First-principles data

We ran r2SCAN+rVV10 on the lead tin sulfide Pb4SnS5 (R-3m) and found that its volume of the unit cell (hexagonal axes, Z = 3) is 774.6 Å³ and its volume per atom is 25.82 Å³.
When S1 Te1 Zn2 (R3m) is calculated with AM05, the volume of the unit cell (hexagonal axes) is 281.9 Å³ and the number of formula units Z is 3.
When the thulium mercury sulfide Tm4HgS2 (Cmcm) is calculated with r²SCAN, the volume of the unit cell (Z = 4) is 649.0 Å³ and the volume per atom is 23.18 Å³.
We ran SCAN+rVV10 on BaCdTe2 (I-4m2) and found that its volume of the unit cell is 284.4 Å³ and its number of formula units Z is 2.
We ran PET-OMat-S (machine-learned potential) on the Au-In compound Au3In4 (I4/mmm) and found that its volume of the unit cell (14 atoms) is 316.0 Å³ and its volume per atom is 22.57 Å³.
When the Ga-Al compound Ga7Al3 (C2/m) is calculated with GGA-PBEsol, the volume of the unit cell (20 atoms) is 342.0 Å³.
We ran r²SCAN on the cesium silver vanadium oxide Cs2AgV2O7 (Imm2) and found that its volume of the unit cell (24 atoms) is 604.8 Å³.
We ran DFT-LDA on Al2 As3 In4 P3 (Cm) and found that its volume of the unit cell is 590.4 Å³ and its number of atoms in the cell is 24.
We ran r²SCAN on cubic SnTe and found that its volume of the unit cell is 259.1 Å³, its number of formula units Z is 4 and its volume per atom is 32.38 Å³.
We ran r²SCAN on the Ca-Ag-Ga compound CaAg2Ga5 (Immm) and found that its volume of the unit cell is 310.1 Å³ and its number of atoms in the cell is 16.
When Ag6TaNbS8 (P-4m2) is calculated with r2SCAN-L, the volume of the unit cell (16 atoms) is 455.2 Å³.
When the barium copper zinc germanide BaCuZnGe2 (I-4m2) is calculated with optB88-vdW, the volume of the unit cell (Z = 2) is 211.8 Å³.
We ran PET-MAD-S 1.6 (machine-learned potential) on Pd7Ag6 (R-3m) and found that its volume of the unit cell (hexagonal axes) is 657.3 Å³ and its number of atoms in the cell is 39.
When the La-In-Bi compound LaInBi (I4_1md) is calculated with revPBE, the volume of the unit cell is 413.8 Å³, the number of formula units Z is 4 and the volume per atom is 34.49 Å³.
When K1 La1 Rb1 S2 Te2 Y1 (P2/m) is calculated with GGA-PBEsol, the volume of the unit cell is 261.9 Å³, the number of atoms in the cell is 8 and the volume per atom is 32.73 Å³.
When YHfTiIr2 (F222) is calculated with HISS, the volume of the unit cell (Z = 4) is 406.6 Å³.
When KLi2Pd3 (P6/mmm) is calculated with r²SCAN, the volume of the unit cell (Z = 1) is 107.5 Å³.
We ran MACE-MPA-0 (machine-learned potential) on C1 Cr4 N3 (Cmmm) and found that its volume of the unit cell is 131.7 Å³ and its number of atoms in the cell is 16.
We ran DFT-LDA on the Mg-Sc-Pt-Rh compound MgScPtRh (F-43m) and found that its volume of the unit cell is 245.6 Å³, its number of formula units Z is 4 and its volume per atom is 15.35 Å³.
When Ge1 Si1 (P6_3/mmc) is calculated with r²SCAN, the volume of the unit cell (4 atoms) is 71.42 Å³.
When the In-Bi compound InBi (P4_2/mnm) is calculated with B1WC, the volume of the unit cell is 313.6 Å³, the number of formula units Z is 4 and the volume per atom is 39.20 Å³.
We ran r²SCAN on the lanthanum yttrium oxide La3Y13O24 (C2) and found that its volume of the unit cell (Z = 2) is 1244 Å³.
We ran MACE-MPA-0 (machine-learned potential) on Fe4PtAl5 (P4/mmm) and found that its volume of the unit cell is 122.3 Å³ and its number of formula units Z is 1.
When B2 N3 Sb1 (C2/m) is calculated with PET-OMat-S (machine-learned potential) (remark: doubtful: it relaxed to a cell whose proportions differ from the given one's by over 8%), the volume of the unit cell (Z = 4) is 350.2 Å³ and the volume per atom is 14.59 Å³.